Simulation summary

Compound  Symmetry  Method  Remark  Result
FeIrCTe  Pmn2_1  GGA-PBEsol  -  volume of the conventional unit cell (Z = 2) 117.9 Å³
Au2PtIn3  P4/mmm  r²SCAN  -  conventional cell volume 116.7 Å³; number of atoms in the cell 6; volume per atom 19.45 Å³
Pd3Ga3Nb2  C222  OFR2  -  volume of the unit cell (Z = 2) 245.2 Å³; volume per atom 15.32 Å³
AuBa3  Cmcm  PET-OMAD-S (machine-learned potential)  doubtful: it relaxed to a cell whose proportions differ from the given one's by over 8%  unit-cell volume 703.7 Å³; number of atoms in the cell 16